Calculated properties

formula & symmetry & theory & result \\
\hline
TiRuO$_3$ (titanium ruthenium oxide) & R3c & GGA-PBEsol & unit cell volume (hexagonal axes) 300.2 Å³; number of atoms in the cell 30 \\
Ba$_4$GaO (barium gallium oxide) & Pmn2$_1$ & r²SCAN & unit cell volume (12 atoms) 485.5 Å³ \\
Sr4Ta2O9 & P63/m & r2SCAN+rVV10 & unit cell volume 464.9 Å³; number of atoms in the cell 30 \\
BeAlBC$_2$ & P2/m & r²SCAN & unit cell volume (Z = 2) 72.40 Å³; volume per atom 7.240 Å³ \\
ZrNbSe2Te2 & P2/m & rVV10 & cell volume V 161.1 Å³; number of formula units Z 1 \\
La4NiIn & P21/m & r²SCAN & unit cell volume 366.7 Å³; number of formula units Z 2 \\
Ge$_7$C & Cm & GFN1-xTB (tight binding) & unit cell volume 340.8 Å³; number of atoms in the cell 16 \\
RbSbTeSe & R3m & r2SCAN+rVV10 & conventional cell volume (hexagonal axes, 12 atoms) 402.0 Å³ \\
AuVF$_7$ (gold vanadium fluoride) & Pm & r2SCAN+U & volume of the conventional unit cell (Z = 1) 135.7 Å³ \\
In$_2$AlAs$_2$Sb & I-4m2 & PW91 & unit-cell volume 356.1 Å³; number of formula units Z 2 \\
PbHfS$_3$ (lead hafnium sulfide) & Pnma & r²SCAN & unit cell volume 485.8 Å³; number of formula units Z 4 \\
TiVO$_4$(NO$_3$) & P2$_1$/m & r2SCAN+rVV10 & cell volume V (20 atoms) 267.0 Å³ \\
Rh4Zn3Sn & I4/mmm & r²SCAN & unit-cell volume (Z = 2) 225.3 Å³ \\
lutetium(III) selenide & P-3m1 & HSE & cell volume V (5 atoms) 148.2 Å³; volume per atom 29.65 Å³ \\
HfZrCl$_8$ (hafnium zirconium chloride) & P2 & PET-MAD-S 1.6+D3(BJ) (machine-learned potential) & volume of the conventional unit cell 272.8 Å³; number of formula units Z 1; volume per atom 27.28 Å³ \\
HfZrTi$_2$O$_8$ (hafnium zirconium titanium oxide) & P2/m & MACE-MPA-0 (machine-learned potential) & conventional cell volume (12 atoms) 123.4 Å³ \\